Cr1 Nb3 Ru4 (No. 229) by DFT (r2SCAN) (remark: another spin order may be lower) → magnetic moment per formula unit 4.01 μB
Ba3 Zn8 (No. 71) by DFT (r2SCAN) → magnetic moment per formula unit 0.00 μB
Ca1 Te2 (No. 205) by r2SCAN+rVV10 → magnetic moment per formula unit 0.00 μB
Li5SbS (I41md) by r2SCAN+rVV10 → magnetic moment per formula unit 0.00 μB
NaVO2 (R-3m) by r2SCAN+U (remark: the magnetic order is undecided) → magnetic moment per formula unit 0.00 μB
Al8 Cu9 Gd2 (No. 166) by DFT (r2SCAN) → magnetic moment per formula unit 0.00 μB
Co2 Ga1 Sb1 Ta2 (No. 122) by r2SCAN+rVV10 → magnetic moment per formula unit 0.00 μB
Ba1 Gd2 Se3 (No. 12) by DFT (PBEsol) → magnetic moment per formula unit 0.00 μB
C2 In1 N3 (No. 40) by optB86b-vdW → magnetic moment per formula unit 0.00 μB
Ge2 Se3 (No. 166) by vdW-DF-cx → magnetic moment per formula unit 0.00 μB
ZnV2O4 (I41/a) by r2SCAN+U → magnetic moment per formula unit 0.00 μB
NaCrF4 (P2/m) by DFT (r2SCAN) (remark: another spin order may be lower) → magnetic moment per formula unit 3.0 μB
Cu2 Li1 P2 (No. 139) by DFT (PBE) → magnetic moment per formula unit 0.00 μB
Cl1 Gd1 Mo1 O4 (No. 12) by r2SCAN+rVV10 (remark: the magnetic order is undecided) → magnetic moment per formula unit 0.00 μB
Li8Mg3CdSi4Te16 (P-4) by DFT (r2SCAN) → magnetic moment per formula unit 0.00 μB
Hf1 In1 Ir1 Ru1 (No. 186) by DFT (r2SCAN) (remark: the magnetic order is undecided) → magnetic moment per formula unit 0.43 μB
Ni1 Pd2 Pt1 (No. 12) by DFT (r2SCAN) → magnetic moment per formula unit 2.02 μB
CoFe (R-3m) by DFT (r2SCAN) → magnetic moment per formula unit 4.48 μB
F6 Nb1 V1 (No. 139) by DFT (r2SCAN) → magnetic moment per formula unit 0.00 μB
Ge7 Lu6 Ni16 (No. 225) by DFT (r2SCAN) → magnetic moment per formula unit 0.00 μB
Cu2 Ga1 O4 Rh1 (No. 164) by r2SCAN+U → magnetic moment per formula unit 0.00 μB
ScAlCO (R-3m) by r2SCAN+rVV10 → magnetic moment per formula unit 0.00 μB
Ag1 Pd4 Tl3 (No. 123) by DFT (r2SCAN) → magnetic moment per formula unit 0.00 μB
B2 NiMn (Pm-3m) by hybrid DFT (HSE06) → magnetic moment per formula unit 5.0 μB
P1 Pd6 Si2 (No. 189) by DFT (r2SCAN) → magnetic moment per formula unit 0.00 μB
Ta5Fe4Co (P4/mmm) by DFT (r2SCAN) (remark: another spin order may be lower) → magnetic moment per formula unit 5.76 μB
Fe3 Mo1 (No. 223) by DFT (r2SCAN) (remark: doubtful) → magnetic moment per formula unit 5.89 μB
Be1 C1 F1 K1 O3 (No. 158) by hybrid DFT (HSE06) → magnetic moment per formula unit 0.00 μB
CoPt3Ni2Si3 (I-4m2) by DFT (PBEsol) → magnetic moment per formula unit 0.22 μB
KMgScTe3 (Cmcm) by DFT (r2SCAN) → magnetic moment per formula unit 0.00 μB
Ba2 Ge2 Hg1 (No. 65) by DFT (r2SCAN) → magnetic moment per formula unit 0.00 μB
Ir1 Mg1 Nb1 Os1 (No. 216) by DFT (r2SCAN) → magnetic moment per formula unit 0.00 μB